[DFT (r2SCAN)] monoclinic Pt6PdCo2 [#12]: 3d-projected electron count per Co site in the occupied bands = 7.6, Co 3d-band center vs. E_F (occupied states) = -2.69 eV, 4d-projected electron count per Pd site in the occupied bands = 9.3, Pd 4d-band center vs. E_F (occupied states) = -3.10 eV, 5d-projected electron count per Pt site in the occupied bands = 9.0, Pt 5d-band center vs. E_F (occupied states) = -3.49 eV
[DFT (r2SCAN)] Ca3LaZn8 [P3m1]: mean atomic volume = 20 Å³ per atom
[MACE-MPA-0 (machine-learned potential)] MgCu2Ga [I-4m2]: E_f = -0.1 eV atom⁻¹
[DFT (LDA)] cubic GaLi3 [#225]: lowest zone-center optical phonon frequency (negative if imaginary) = 216.8 cm⁻¹